Simulation summary

Task: estimate the PET-OMat-S (machine-learned potential) result for Tl2Te (space group P-3m1, no. 164).
Answer: cell volume 117.2 Å³ and number of atoms in the cell 3

Q: What does r2SCAN+rVV10 give for CaCdSeS (space group P3m1, no. 156)?
A: The unit cell volume (Z = 1) is 111.5 Å³ and the volume per atom is 27.87 Å³.

Q: What does r2SCAN+U give for V3O4F2 (space group Pmn21, no. 31)?
A: The cell volume V is 189.7 Å³, the number of atoms in the cell is 18 and the volume per atom is 10.54 Å³.

Q: What does DFT (PBEsol) give for rutile SnO2?
A: The conventional cell volume (Z = 2) is 73.28 Å³.